First-principles data

## Mn2HfTe4 [C2/m, no. 12]
r²SCAN+rVV10 results
elastic modulus c44: 18.9 GPa
elastic modulus c55: 25.3 GPa
elastic modulus c66: 30.7 GPa
elastic modulus c15: 4.9 GPa
elastic modulus c25: -0.3 GPa
elastic modulus c35: 6.5 GPa

## Ag3NiPd3O8 [C2/m]
r²SCAN+U results
worst-axis ρ0λ: 78.9 ×10⁻¹⁶ Ω m²
current spin polarisation P: -11 %

## FePt2, (10-10) film, about 13 Å thick
HISS results
total magnetic moment per atom: 1.4 Bohr magnetons per atom

## Ti2Ni2RhIrGa2 [P-4m2]
r2SCAN results
number of electrons in occupied 3d states per Ti atom: 2.8
normalized first moment of the occupied Ti 3d projected density of states about the VBM: -2.78 eV
number of electrons in occupied 3d states per Ni atom: 8.8
normalized first moment of the occupied Ni 3d projected density of states about the VBM: -2.60 eV
number of electrons in occupied 4d states per Rh atom: 8.3
normalized first moment of the occupied Rh 4d projected density of states about the VBM: -3.37 eV

## FeTiF6 [P-1]
PBEsol results
remark: not the ground state
average volume per atom: 15 Å³ per atom

## β-TiCu3(012)
r2SCAN results
work function φ: 4.7 eV

## Y3Ni2Al6 [Im-3m, no. 229]
r2SCAN results
optical dielectric constant (real part, 633 nm): -2.0
optical dielectric constant (imaginary part, 633 nm): 22

## ZnCN2 [R-3m], -1.6% biaxial strain in the (11-20) plane
PBEsol results
strain energy per atom: 5.487 meV/atom
average in-plane stress (tensile positive): -4.830 GPa

## Li5TiP3 [C2/c, no. 15]
r2SCAN results
energy above hull (E_hull): 12 meV/atom
energy of cohesion: 3.41 eV per atom
crystallographic density Dx: 1.95 g cm⁻³

## SrSn2F6 [C2/c]
r²SCAN shifted to the HSE06 gap results
index of refraction at 32° to the a-axis for a wavelength of 589 nm: 1.75
refractive index along the b axis at 589 nm: 1.78
589 nm refractive index for polarization 16° off the c-axis: 1.82

## Fe2Rh8Zn2SnPb3 [I4/mmm, no. 139], -0.8% uniaxial strain along [001]
HSE06 results
theoretical band gap: 0.0 eV

## PN4H8Cl [Pbcn, no. 60]
r²SCAN+rVV10 results
DOS effective mass md* of the conduction band: 0.48 m₀
effective density of states for electrons at T = 300 K: 8.4e+18 cm⁻³
energy of the next conduction band above the lowest one: 0.51 eV
hole effective mass mh*: 7.2 m₀
hole density-of-states effective mass: 6.8 m₀
valence-band effective DOS at 300 K: 4.4e+20 cm⁻³